Simulation summary

| compound | symmetry | theory | energy above the convex hull [meV per atom] | cohesive energy (E_coh) [eV per atom] | DOS at the Fermi level [per eV per atom] | unrenormalized Sommerfeld coefficient γ0 [mJ/(mol K²)] | D_calc [g/cc] | DFT+SOC formation energy [eV per atom] |
|---|---|---|---|---|---|---|---|---|
| ScZrBi | P4/nmm, #129 | r2SCAN | 4 | 4.58 | 0.87 | 6.15 | 7.82 | -0.550 |